When KHF [C2/m, no. 12] is calculated with PBEsol+D4, the unit cell volume is 202.5 Å³ and the number of atoms in the cell is 12. When HfPdFeGa [I4̄m2, no. 119] is calculated with DFT (r2SCAN), the volume of the conventional unit cell (Z = 2) is 121.2 Å³ and the volume per atom is 15.15 Å³. When Eu₃Ga₂F₈ [I4/mmm, no. 139] is calculated with r2SCAN+rVV10, the unit cell volume is 412.1 Å³, the number of formula units Z is 2 and the volume per atom is 15.85 Å³. We ran DFT (PBE) on AuGa [P3m1, no. 156] and found that its unit cell volume (12 atoms) is 221.4 Å³.